compound & symmetry & method & result \\
\hline
PdPt3Ge2Si2 & Pm & r2SCAN meta-GGA & conventional cell volume 125.7 Å³; number of formula units Z 1; volume per atom 15.72 Å³ \\
InGaAs2 & P3m1 & DFT (PBEsol) & volume of the unit cell 203.3 Å³; number of formula units Z 2 \\
In4P2BiSb & P3m1 & DFT (PBEsol) & volume of the conventional unit cell 244.0 Å³; number of atoms in the cell 8 \\
Pr2Te4O11 & C2/c & B3LYP & volume of the unit cell (68 atoms) 1141 Å³; volume per atom 16.78 Å³ \\